Calculated properties

r²SCAN+rVV10 predicts that Tl2BrF3 (C2/m) has a unit-cell volume (24 atoms) of 516.0 Å³. PBEsol predicts that ZrNiAuAl (P-3m1) has a unit-cell volume (Z = 2) of 129.8 Å³.